When orthorhombic Y2B3H in Cmcm, #63 is calculated with r2SCAN, the volume of the conventional unit cell (Z = 4) is 292.8 Å³ and the volume per atom is 12.20 Å³.
We ran r2SCAN on orthorhombic CsAu4Sn2 in Cmme, #67 and found that its cell volume V (Z = 4) is 834.1 Å³.
When rhombohedral Cd2NiWO6 in R-3, #148 is calculated with r2SCAN+U, the cell volume V (hexagonal axes, 30 atoms) is 344.1 Å³.
We ran PBE on trigonal Ag2BaS2 in P-3m1, #164 and found that its cell volume (5 atoms) is 122.0 Å³.
When orthorhombic Y3Ni2CuSi5Se in Pmmn, #59 is calculated with r2SCAN, the conventional cell volume is 406.3 Å³ and the number of formula units Z is 2.
We ran LDA on rutile niobium dioxide and found that its conventional cell volume (6 atoms) is 68.65 Å³.
We ran PBEsol on Pb3HgRu4O14 in R-3m and found that its unit-cell volume (hexagonal axes) is 807.2 Å³, its number of atoms in the cell is 66 and its volume per atom is 12.23 Å³.
We ran PET-MAD-S 1.6 (machine-learned potential) on trigonal HgMg2SSe2 in P3m1, #156 and found that its unit cell volume is 157.3 Å³ and its number of atoms in the cell is 6.
We ran HSE06 on triclinic ZnTaO3 in P-1, #2 and found that its volume of the unit cell is 112.5 Å³, its number of atoms in the cell is 10 and its volume per atom is 11.25 Å³.
We ran r2SCAN+rVV10 on SrZnBi2 in I4/mmm and found that its cell volume (Z = 4) is 468.2 Å³ and its volume per atom is 29.26 Å³.
We ran PBE on cubic Os2MnSi in Fm-3m, #225 and found that its cell volume V is 209.6 Å³ and its number of formula units Z is 4.
We ran PBE on monoclinic Li2VInO4 in P2/m, #10 and found that its cell volume V is 82.16 Å³ and its number of atoms in the cell is 8.
When rhombohedral AlInGa2O6 in R3, #146 is calculated with PBE, the unit cell volume (hexagonal axes) is 315.3 Å³, the number of formula units Z is 3 and the volume per atom is 10.51 Å³.
We ran HSE06 on tetragonal Sc3ZrCu2 in P4/mmm, #123 and found that its cell volume is 117.7 Å³ and its number of atoms in the cell is 6.
We ran r2SCAN on tetragonal ZrNb2Mo3 in P4/mmm, #123 and found that its unit cell volume is 103.7 Å³, its number of formula units Z is 1 and its volume per atom is 17.28 Å³.
When Nb2Mo in Cmcm is calculated with HSE06, the unit cell volume is 203.0 Å³, the number of formula units Z is 4 and the volume per atom is 16.92 Å³.